Simulation summary

According to r²SCAN, InGaN2 (space group Pmc2_1) has an electron effective mass m* of 0.11 m0.

According to HSE06, a Zn substitutional on Pt (Zn(Pt)) (site 3 of 4) in MoPt9In2 (space group P4/mmm) (1 in 18) (remark: doubtful: it includes the strain energy of another functional's geometry) has a ΔE_sub of -0.07 eV.